Computed values

NiBi2 in #57; DFT (PBEsol); net magnetic moment 0.00 μB per formula unit